DFT results

CaBiFe2O6 (R3, rhombohedral) by r2SCAN+U -> K/μ 2.17, longitudinal speed of sound 6.01 km s⁻¹, speed of sound (transverse waves) 3.21 km s⁻¹, average acoustic velocity 3.59 km s⁻¹, T_Debye 467 K, amorphous limit of the lattice thermal conductivity 1.3 W/m-K
ScMg5Pd6 (P2/m, monoclinic) by r²SCAN (remark: metallic, and in good metals electrons carry most of the heat) -> K/μ 4.16, longitudinal speed of sound 4.47 km s⁻¹, speed of sound (transverse waves) 1.91 km s⁻¹, average acoustic velocity 2.16 km s⁻¹, T_Debye 254 K, amorphous limit of the lattice thermal conductivity 0.72 W/m-K
Co5NiPt4 (Pmmm, orthorhombic) by r²SCAN (remark: metallic, and in good metals electrons carry most of the heat) -> K/μ 2.43, longitudinal speed of sound 4.89 km s⁻¹, speed of sound (transverse waves) 2.52 km s⁻¹, average acoustic velocity 2.82 km s⁻¹, T_Debye 358 K, amorphous limit of the lattice thermal conductivity 1.0 W/m-K
Sc2NiCu3 (R-3m, rhombohedral) by r²SCAN (remark: metallic, and in good metals electrons carry most of the heat) -> K/μ 2.34, longitudinal speed of sound 5.52 km s⁻¹, speed of sound (transverse waves) 2.88 km s⁻¹, average acoustic velocity 3.23 km s⁻¹, T_Debye 395 K, amorphous limit of the lattice thermal conductivity 1.1 W/m-K
LuCuB5O10 (Ibam) by r²SCAN -> K/μ 2.17, longitudinal speed of sound 7.02 km s⁻¹, speed of sound (transverse waves) 3.75 km s⁻¹, average acoustic velocity 4.19 km s⁻¹, T_Debye 585 K, amorphous limit of the lattice thermal conductivity 1.8 W/m-K